Simulation summary

MnCo$_{3}$Fe$_{2}$Ni$_{2}$ [P$\bar{4}$m2] was studied in PET-OMat-S (machine-learned potential) (remark: not the ground state), where its unit cell volume equals 90.44 Å³ and its number of formula units Z equals 1. Within r²SCAN+D3(BJ), In$_{2}$Ga$_{4}$SeS$_{5}$ [Cm] is found to have a cell volume V (24 atoms) of 567.7 Å³ and a volume per atom of 23.66 Å³. Within DFT (r2SCAN), Ba$_{2}$C$_{3}$ [Pnnm] is found to have a volume of the unit cell (10 atoms) of 234.1 Å³ and a volume per atom of 23.41 Å³. ordered LiSe$_{0.75}$S$_{0.25}$ [P3m1] was studied in DFT-PBEsol, where its conventional cell volume (8 atoms) equals 144.1 Å³. Within N12, La$_{6}$SbAs$_{2}$Te$_{3}$ [C2/m] is found to have a volume of the conventional unit cell (24 atoms) of 754.2 Å³. LuTaN2 [P63/mmc] was studied in DFT (r2SCAN), where its volume of the unit cell equals 92.37 Å³ and its number of atoms in the cell equals 8. CsFeO$_{2}$ [Pnma] was studied in DFT-PBE, where its unit cell volume (16 atoms) equals 303.2 Å³. Within SevenNet-0 (machine-learned potential), Mg4Sc5Ni [P4/mmm] (remark: doubtful: it relaxed to a cell whose proportions differ from the given one's by over 8%) is found to have a conventional cell volume of 218.4 Å³, a number of atoms in the cell of 10 and a volume per atom of 21.84 Å³. Within Vashishta (force field), silica (SiO$_{2}$) [I$\bar{4}$] is found to have a cell volume (Z = 8) of 367.3 Å³. Within PET-OMat-S (machine-learned potential), Sr$_{2}$CrO$_{4}$ [Fmmm] (remark: not the ground state) is found to have a conventional cell volume (28 atoms) of 376.6 Å³. Co$_{2}$Pt$_{8}$ZnCd [I4/mmm] was studied in DFT-PBEsol, where its unit cell volume equals 346.0 Å³ and its number of atoms in the cell equals 24. Sn$_{3}$SiGe$_{2}$N$_{8}$ [Cm] was studied in DFT (r2SCAN), where its unit-cell volume (28 atoms) equals 315.7 Å³.